Computed values

When Sb6Al2N7P (Cm) is calculated with GGA-PBE, the unit cell volume is 551.0 Å³ and the number of formula units Z is 2.
We ran r²SCAN on Zr3Al (Pm-3m) and found that its unit cell volume is 83.78 Å³, its number of atoms in the cell is 4 and its volume per atom is 20.94 Å³.